r²SCAN run on C in place of Ge or Si at the interface of Ti5Si3(0001) on Si0.5Ge0.5(111), 0.63×10¹⁴ per cm² (remark: another sort of site lies lower; an idealized interface; this method failed its lab check) finished: shift of the electron barrier (doped less clean) = -0.02 eV
r²SCAN run on B substituting for Si at the Mo(110)/4H-SiC(0001) interface, 1.22×10¹⁴ atoms/cm² (remark: a lone dopant may differ; an idealized interface; this method failed its lab check on Si and Ge) finished: shift of the electron barrier (doped less clean) = -0.12 eV